DFT results

InSbSe (Pm) was studied in r2SCAN, where its volume of the conventional unit cell equals 209.9 Å³ and its number of formula units Z equals 2.

WP (P-6m2) was studied in SevenNet-l3i5 (machine-learned potential), where its volume of the conventional unit cell (2 atoms) equals 28.93 Å³ and its volume per atom equals 14.46 Å³.

Pb2CaSrO6 (P4/mmm) was studied in LDA, where its volume of the conventional unit cell equals 145.6 Å³, its number of formula units Z equals 1 and its volume per atom equals 14.56 Å³.

AlNb2Sc (Fm-3m) was studied in r2SCAN+rVV10, where its volume of the conventional unit cell (Z = 4) equals 295.5 Å³.

Within PET-OMat-S (machine-learned potential), ZnTl2SiTe4 (I-42m) is found to have a volume of the conventional unit cell (16 atoms) of 511.6 Å³ and a volume per atom of 31.97 Å³.

Na3Li3Cr2F12 (Ia-3d) was studied in r2SCAN+U, where its volume of the conventional unit cell (160 atoms) equals 1835 Å³.

TiHfPb2O6 (Imm2) was studied in MACE-MPA-0 (machine-learned potential), where its volume of the conventional unit cell equals 295.4 Å³ and its number of atoms in the cell equals 20.

Within r2SCAN+D4, Si2Te (Cmcm) is found to have a volume of the conventional unit cell of 312.5 Å³ and a number of atoms in the cell of 12.

AcLi3N2 (Ia-3) was studied in r2SCAN, where its volume of the conventional unit cell (Z = 16) equals 1350 Å³.

Ba3Sr (Cmcm) was studied in PBEsol, where its volume of the conventional unit cell equals 900.7 Å³ and its number of formula units Z equals 4.

Within r2SCAN, Ce2GeTaN5 (Cmc2_1) is found to have a volume of the conventional unit cell of 465.5 Å³, a number of formula units Z of 4 and a volume per atom of 12.93 Å³.

Within r2SCAN, NbCrAlC (P63mc) is found to have a volume of the conventional unit cell of 102.2 Å³, a number of formula units Z of 2 and a volume per atom of 12.77 Å³.

C2Cl4N3P (Cmcm) was studied in r2SCAN+D3(BJ), where its volume of the conventional unit cell (Z = 4) equals 773.5 Å³.

Cu7Ag (Fm-3m) was studied in vdW-DF, where its volume of the conventional unit cell (32 atoms) equals 428.5 Å³.

Within PBEsol, Y10Ga2TeS7 (Pm) is found to have a volume of the conventional unit cell (20 atoms) of 441.2 Å³.

Within PET-OMat-S (machine-learned potential), Al3NiRu2 (P4/mmm) is found to have a volume of the conventional unit cell (Z = 1) of 78.66 Å³.